Calculated properties

Ba6Ag2Au (P2_1/c) by r2SCAN → Ba–Au nearest-neighbor distance 3.18 Å, Ba–Ag nearest-neighbor distance 3.43 Å
Rb3PrAc2S6 (C2/m) by r2SCAN+rVV10 → Pr–S nearest-neighbor distance 2.90 Å, Ac–S nearest-neighbor distance 2.99 Å, Rb–S nearest-neighbor distance 3.34 Å
Mg3Pt2Sn2 (P6_3/mmc) by r2SCAN → Mg–Pt nearest-neighbor distance 2.58 Å, Pt–Sn nearest-neighbor distance 2.81 Å
CsTlCuCl4 (P2_1/m) by r2SCAN+U+rVV10 → Cu–Cl nearest-neighbor distance 2.22 Å, Tl–Cl nearest-neighbor distance 3.08 Å, Cs–Cl nearest-neighbor distance 3.43 Å